NbPd4 (I4/m) was studied in r2SCAN, where its volume of the unit cell equals 152.5 Å³ and its number of formula units Z equals 2. Bi4TeSe2 (R-3m) was studied in r²SCAN+D4, where its unit cell volume (hexagonal axes) equals 676.8 Å³ and its number of formula units Z equals 3. Within LDA, alpha-nitrogen (N) is found to have a cell volume V (8 atoms) of 137.8 Å³ and a volume per atom of 17.22 Å³. La$_{6}$In$_{5}$Bi (Immm) was studied in r2SCAN, where its volume of the unit cell equals 743.3 Å³, its number of formula units Z equals 2 and its volume per atom equals 30.97 Å³. Within PBEsol, CsRbCa$_{2}$P$_{2}$ (P4mm) is found to have a unit cell volume of 197.2 Å³ and a number of formula units Z of 1. La$_{3}$AlC (Imma) was studied in r2SCAN, where its volume of the unit cell (Z = 4) equals 565.6 Å³. Tl$_{5}$GaI$_{6}$ (C2/m) was studied in r²SCAN+rVV10, where its volume of the unit cell (24 atoms) equals 976.6 Å³ and its volume per atom equals 40.69 Å³. RhCo$_{7}$ (Fm-3m) was studied in PBEsol, where its unit cell volume (Z = 4) equals 350.3 Å³ and its volume per atom equals 10.95 Å³.